Crystal, Symmetry, System, Method, Formation energy E_f [eV]
GaNZr2, R3m, "neutral Ga vacancy, 28-atom cell, from the pure elements", PBEsol, 2.9
vacancy-ordered double perovskite Rb2TeI6, P4/mnc, "neutral I vacancy (3-fold site), 36-atom cell, from the pure elements", HSE06, 0.9